First-principles data

Calculations on N5Sc4Y (No. 71) with MACE-MPA-0+D3(BJ) (machine-learned potential) yield a volume of the unit cell of 238.1 Å³ and a number of atoms in the cell of 20.
With PBEsol+D3, we obtain for 2H-AlAuO2 a volume of the unit cell of 87.94 Å³, a number of atoms in the cell of 8 and a volume per atom of 10.99 Å³.
With r²SCAN, we obtain for O9P3Y (No. 188) a volume of the unit cell (Z = 2) of 444.6 Å³.
Calculations on TiW (No. 166) with PET-OMat-S (machine-learned potential) yield a volume of the unit cell (hexagonal axes, Z = 3) of 99.73 Å³.
With r²SCAN, we obtain for alpha-Ga2O3 (R-3c) a volume of the unit cell (hexagonal axes) of 289.2 Å³ and a number of formula units Z of 6.
Calculations on CrMoO6 (No. 90) with SevenNet-0 (machine-learned potential) yield a volume of the unit cell of 237.6 Å³ and a number of atoms in the cell of 16.
With LDA, we obtain for GeNi2PY (No. 107) a volume of the unit cell (10 atoms) of 142.5 Å³ and a volume per atom of 14.25 Å³.
With r²SCAN, we obtain for CuInSTe (No. 24) a volume of the unit cell (16 atoms) of 407.8 Å³.
With PBEsol, we obtain for AsLaSSr (No. 160) a volume of the unit cell (hexagonal axes, Z = 3) of 335.0 Å³.
With PBE, we obtain for ErGaNi (No. 62) a volume of the unit cell (Z = 4) of 212.0 Å³.
Calculations on Cs2FeO5P (No. 9) with r²SCAN+U yield a volume of the unit cell of 724.0 Å³, a number of formula units Z of 4 and a volume per atom of 20.11 Å³.
Calculations on rock salt SY with MACE-MPA-0 (machine-learned potential) yield a volume of the unit cell of 170.0 Å³, a number of atoms in the cell of 8 and a volume per atom of 21.25 Å³.
With r²SCAN, we obtain for Ga5InZn2 (No. 71) a volume of the unit cell of 296.2 Å³ and a number of formula units Z of 2.
With MACE-MPA-0 (machine-learned potential), we obtain for Nb2P3Ta (No. 109) a volume of the unit cell of 372.1 Å³, a number of formula units Z of 4 and a volume per atom of 15.50 Å³.
With PET-OMat-S (machine-learned potential), we obtain for GaMgPt2 (No. 225) a volume of the unit cell (Z = 4) of 247.3 Å³.
With Tersoff (force field), we obtain for hexagonal-diamond Ge a volume of the unit cell of 90.50 Å³, a number of atoms in the cell of 4 and a volume per atom of 22.63 Å³.
Calculations on Br6Cs2HfMg (No. 164) with PBEsol yield a volume of the unit cell of 318.8 Å³ and a number of atoms in the cell of 10.
Calculations on C2Ge3Si (No. 1) with r²SCAN yield a volume of the unit cell of 88.56 Å³, a number of atoms in the cell of 6 and a volume per atom of 14.76 Å³.
Calculations on half-Heusler MgPdSb (F-43m) with LDA yield a volume of the unit cell of 239.2 Å³ and a number of atoms in the cell of 12.
With HSE06, we obtain for AsBBe2Se2 (No. 36) a volume of the unit cell (24 atoms) of 381.6 Å³ and a volume per atom of 15.90 Å³.
With r²SCAN+rVV10, we obtain for Zr2TaTe2 (I4/mmm) a volume of the unit cell (10 atoms) of 242.6 Å³ and a volume per atom of 24.26 Å³.
With r²SCAN, we obtain for Pb4Se5TeZn2 (No. 164) a volume of the unit cell of 317.6 Å³ and a number of atoms in the cell of 12.
Calculations on FeNiPdPt (No. 119) with SOGGA yield a volume of the unit cell (Z = 2) of 102.9 Å³ and a volume per atom of 12.86 Å³.
Calculations on Ba3Bi4Cu2Mg2 (No. 164) with HSE06 yield a volume of the unit cell (Z = 1) of 355.7 Å³.
Calculations on Li3Sb (No. 225) with PBEsol yield a volume of the unit cell of 275.7 Å³ and a number of formula units Z of 4.
Calculations on FrK2O2Pt (No. 58) with r²SCAN yield a volume of the unit cell of 301.0 Å³, a number of atoms in the cell of 12 and a volume per atom of 25.08 Å³.
With PET-OMAD-S (machine-learned potential), we obtain for AuRuSc2 (No. 221) a volume of the unit cell of 275.9 Å³ and a number of formula units Z of 4.
With r²SCAN, we obtain for Al2BeS4 (No. 121) a volume of the unit cell of 269.2 Å³, a number of formula units Z of 2 and a volume per atom of 19.23 Å³.
With r²SCAN, we obtain for Al5As3GaP3 (No. 156) a volume of the unit cell of 259.9 Å³ and a number of atoms in the cell of 12.
With r²SCAN+rVV10, we obtain for CrS3Y (No. 62) a volume of the unit cell of 376.4 Å³ and a number of formula units Z of 4.
With PBE, we obtain for Mo (No. 229) a volume of the unit cell of 31.82 Å³, a number of atoms in the cell of 2 and a volume per atom of 15.91 Å³.
Calculations on Al2BiO6Y (No. 164) with r²SCAN yield a volume of the unit cell (Z = 1) of 122.7 Å³ and a volume per atom of 12.27 Å³.